LiLuMgAu (F$\bar{4}$3m, no. 216) by r²SCAN → magnetic moment 0.00 μB/formula unit
CaW$_{3}$N$_{6}$ (P6$_{3}$/mcm, no. 193) by r²SCAN (remark: the magnetic order is undecided) → magnetic moment 1.45 μB/formula unit
GeMoO4 (C2/m) by r²SCAN0 → magnetic moment 0.00 μB/formula unit
S$_{2}$O$_{5}$F$_{2}$ (P$\bar{4}$2$_{1}$c, no. 114) by r²SCAN+rVV10 → magnetic moment 0.00 μB/formula unit
Al2TeSe4 (I4/m) by r²SCAN+rVV10 → magnetic moment 0.00 μB/formula unit
Mn$_{3}$GeP$_{4}$ (Cm, no. 8) by r²SCAN → magnetic moment 0.00 μB/formula unit
MnRuPt$_{6}$ (Fm$\bar{3}$m, no. 225) by r²SCAN → magnetic moment 0.00 μB/formula unit
Na$_{2}$SnOsO$_{6}$ (P2$_{1}$/c, no. 14) by r²SCANh → magnetic moment 2.0 μB/formula unit
Ta6Nb3Tl3N4 (P63/mcm) by GGA-PBEsol → magnetic moment 0.00 μB/formula unit
La2Be2O5 (C2/c) by HSE → magnetic moment 0.00 μB/formula unit
Rb2RaO2 (P-3m1) by r²SCAN+rVV10 → magnetic moment 0.00 μB/formula unit
PtCu$_{2}$Ni$_{4}$ (P$\bar{1}$, no. 2) by HSE (remark: another spin order may be lower) → magnetic moment 3.58 μB/formula unit